Computed values

LDA predicts that Ti₂MoCN₂ (I4/mmm, #139) has a DOS within ~0.2 eV of EF of 0.430 states/eV per atom.

PBEsol gives TaGaN₂ (P3m1, #156) a lowest optical phonon frequency at Γ (imaginary shown as negative) of 98.06 1/cm.